DFT-r2SCAN gives Y2PdSe in Cmcm an unscreened free-electron (Drude) plasma energy of 3.04 eV, a smallest principal value of unscreened ħω_p of 1.79 eV, a lowest plasmon energy of 12.79 eV, a solar absorptivity of the opaque material of 51 %, a daylight transmittance of a 10 nm film of 45 % and a width of the hyperbolic frequency range of 0.00 eV.